We ran r²SCAN on Nb2MoO6 [No. 33] and found that its density is 5.96 g/cm^3, its ΔE vs. competing phases is 24 meV/atom and its atomisation energy per atom is 6.52 eV per atom.

We ran r2SCAN + spin-orbit coupling on conduction-band electrons in SrTiO3 [No. 11] (remark: The electrons are so heavy that they may hop rather than move in bands, which the calculation assumes) and found that its thermoelectric power at 600 K and a carrier density of 1e+18 cm⁻³ is -820 μV K⁻¹, its thermoelectric power at 600 K and a carrier density of 1e+19 cm⁻³ is -622 μV K⁻¹, its thermoelectric power at 600 K and a carrier density of 1e+20 cm⁻³ is -424 μV K⁻¹ and its thermoelectric power at 600 K and a carrier density of 1e+21 cm⁻³ is -230 μV K⁻¹.

We ran r²SCAN on Ti2Rh2Au [No. 127] and found that its K0 is 188 GPa.

When InSbO3 [R-3] is calculated with r2SCAN+rVV10, the avg. Bader vol. (In) is 11.3 Å3, the avg. Bader vol. (Sb) is 24.4 Å3 and the avg. Bader vol. (O) is 15.3 Å3.

We ran r2SCAN+rVV10 on ZnIrCl6 [No. 5] and found that its E_coh with spin-orbit coupling is 3.00 eV per atom.

We ran r2SCAN+rVV10 on SmAsTe [No. 62] and found that its effective mass of electrons is 0.20 mₑ.

When ScZrCSe [No. 186] is calculated with r²SCAN, the maximum ρλ over the transport axes is 129 ×10⁻¹⁶ Ω m².

When hole transport in Sr3InP3 [No. 62] is calculated with r2SCAN + spin-orbit coupling (remark: The undoped crystal's own electrons and holes change the coefficient by 10 μV/K or more up to 10¹⁸ per cm³ at 900 K, and the second set's often at heavier doping and lower temperature too. Those values hang on the gap, and on giving electrons and holes the same relaxation time. r2SCAN usually makes a gap too narrow. HSE06 gives these bands a gap of 1.42 eV), the peak thermoelectric power factor per relaxation time at 300 K is 4.2 ×10¹⁰ W/(m K² s), the peak thermoelectric power factor per relaxation time at 600 K is 11 ×10¹⁰ W/(m K² s) and the peak thermoelectric power factor per relaxation time at 900 K is 21 ×10¹⁰ W/(m K² s).